{"formula": "TaAgCuAl", "sg": "P4mm", "xc": "PBEsol", "remark": "without LO-TO splitting", "highest zone-center phonon [cm-1]": 324}
{"formula": "orthorhombic Li9Mn2N2Cl7", "sg": "Immm, #71", "xc": "r²SCAN", "density [g/cm³]": 2.39, "energy above competing phases [meV/atom]": 58, "cohesive energy [eV/atom]": 3.54}
{"formula": "rhombohedral scandium oxide chloride (ScOCl)", "sg": "R-3m, #166", "xc": "HSE06", "computed least direct gap [eV]": 6.00}
{"formula": "tetragonal WGeTi", "sg": "I4mm, #107", "xc": "PBE+rVV10L", "volume [Å³/atom]": 15.6}